At the DFT-r2SCAN level, Cs₃KCd₂Pb₂ (Pm, monoclinic) shows an energy above hull of 8 meV/atom, a cohesive energy of 1.61 eV/atom, a density of 4.88 g/cm³ and a formation energy with spin-orbit coupling of -0.290 eV/atom.

At the DFT-r2SCAN level, SrLa₂GeN₄ (Cmcm, orthorhombic) shows an energy above hull of 95 meV/atom, a cohesive energy of 5.12 eV/atom and a density of 5.96 g/cm³.

At the r2SCAN+rVV10 level, C₁₁H₂₀AuClN₄O (P1̄, triclinic) shows an energy above hull of 187 meV/atom, a cohesive energy of 4.34 eV/atom, a density of 2.19 g/cm³ and a formation energy with spin-orbit coupling of -0.168 eV/atom.

According to DFT-r2SCAN, HfRuZn₄ (F4̄3m, cubic) has an energy above hull of 0.0 meV/atom, a cohesive energy of 3.47 eV/atom, a density of 10.55 g/cm³ and a formation energy with spin-orbit coupling of -0.381 eV/atom.

At the DFT-r2SCAN level, WMnAl (I4mm, tetragonal) shows an energy above hull of 206 meV/atom, a cohesive energy of 4.94 eV/atom, a density of 10.93 g/cm³, a formation energy with spin-orbit coupling of -0.002 eV/atom and a cohesive energy with spin-orbit coupling of 4.81 eV/atom.

According to DFT-r2SCAN, Na₂ReN₃ (Cmc2₁, orthorhombic) has an energy above hull of 26 meV/atom, a cohesive energy of 4.42 eV/atom, a density of 4.76 g/cm³ and a formation energy with spin-orbit coupling of -0.395 eV/atom.

According to r2SCAN+rVV10, C₃H₆N₈ (P1̄, triclinic) has an energy above hull of 246 meV/atom, a cohesive energy of 4.41 eV/atom and a density of 1.83 g/cm³.

According to DFT-r2SCAN, BaZrSi₂O₇ (P2₁/c, monoclinic) has an energy above hull of 0.0 meV/atom, a cohesive energy of 6.70 eV/atom and a density of 4.26 g/cm³.

At the r2SCAN+rVV10 level, Tl₃OBr (P6₃/mmc, hexagonal) shows an energy above hull of 10 meV/atom, a cohesive energy of 3.06 eV/atom, a density of 8.88 g/cm³ and a formation energy with spin-orbit coupling of -0.698 eV/atom.

According to DFT-r2SCAN, Na₃MnCr₃Se₈ (R3̄m, rhombohedral) has an energy above hull of 0.0 meV/atom, a cohesive energy of 3.50 eV/atom and a density of 4.63 g/cm³.

At the r2SCAN+rVV10 level, BaAgSb (P6̄m2, hexagonal) shows an energy above hull of 11 meV/atom, a cohesive energy of 3.64 eV/atom, a density of 6.50 g/cm³ and a formation energy with spin-orbit coupling of -0.915 eV/atom.

According to r2SCAN+rVV10, K₃LiSe₂ (Ibam, orthorhombic) has an energy above hull of 59 meV/atom, a cohesive energy of 2.93 eV/atom and a density of 2.60 g/cm³.

At the r2SCAN+rVV10 level, Na₂TlGdI₆ (C2, monoclinic) shows an energy above hull of 19 meV/atom, a cohesive energy of 3.12 eV/atom, a density of 4.66 g/cm³ and a formation energy with spin-orbit coupling of -1.322 eV/atom.

At the r2SCAN+rVV10 level, Rb2NaTlBr6 (P21/c) shows an energy above hull of 6 meV/atom, a cohesive energy of 2.82 eV/atom, a density of 4.40 g/cm³ and a formation energy with spin-orbit coupling of -1.410 eV/atom.

At the r2SCAN+rVV10 level, CsAgB₂Cl₈ (P3̄, trigonal) shows an energy above hull of 12 meV/atom, a cohesive energy of 3.57 eV/atom and a density of 3.18 g/cm³.

At the r2SCAN+U level, YNi₂PaO₆ (P2₁/c, monoclinic) shows an energy above hull of 267 meV/atom, a density of 7.00 g/cm³ and a formation energy with spin-orbit coupling of -2.709 eV/atom.

At the DFT-r2SCAN level, Li₂ReCl₆ (Pnnm, orthorhombic) shows an energy above hull of 0.0 meV/atom, a cohesive energy of 3.47 eV/atom, a density of 3.49 g/cm³ and a formation energy with spin-orbit coupling of -1.414 eV/atom.

At the r2SCAN+rVV10 level, Cs₂PtI₄ (I4/mmm, tetragonal) shows an energy above hull of 72 meV/atom, a cohesive energy of 2.99 eV/atom, a density of 4.71 g/cm³ and a formation energy with spin-orbit coupling of -1.038 eV/atom.

At the r2SCAN+rVV10 level, C15H14Cl2N2O2 (P-1) shows an energy above hull of 270 meV/atom, a cohesive energy of 4.92 eV/atom and a density of 1.50 g/cm³.

At the DFT-r2SCAN level, YAg₅S₄ (Immm, orthorhombic) shows an energy above hull of 63 meV/atom, a cohesive energy of 3.67 eV/atom and a density of 5.97 g/cm³.

According to r2SCAN+U+rVV10, CsNaFeBr4 (P-1) has an energy above hull of 68 meV/atom and a density of 3.81 g/cm³.

According to DFT-r2SCAN, Ag₂BeSnS₄ (I4̄2m, tetragonal) has an energy above hull of 36 meV/atom, a cohesive energy of 3.59 eV/atom, a density of 4.63 g/cm³ and a formation energy with spin-orbit coupling of -0.508 eV/atom.

According to r2SCAN+U, Sr₂NpZrO₆ (C2/m, monoclinic) has an energy above hull of 26 meV/atom and a density of 6.65 g/cm³.

According to r2SCAN+rVV10, In₄As₃P (P4̄3m, cubic) has an energy above hull of 3 meV/atom, a cohesive energy of 3.27 eV/atom and a density of 5.41 g/cm³.